Calculated properties

formula  space group  case  functional  formation energy [eV]
bixbyite In2O3  Ia-3  neutral In vacancy, site 24d at 0.28 0 0.25, In-rich  r2SCAN meta-GGA  8.54